* trigonal Sn₂Au₂YCa (P3̄m1): r2SCAN mean atomic volume 24 Å^3/atom
* orthorhombic Ti₂BC (Cmcm): r2SCAN mean atomic volume 11 Å^3/atom
* CsAgPuCl5 (C2/c): r2SCAN+rVV10 mean atomic volume 32 Å^3/atom
* rhombohedral HgSrK₂Cl₆ (R3): r2SCAN+rVV10 mean atomic volume 30 Å^3/atom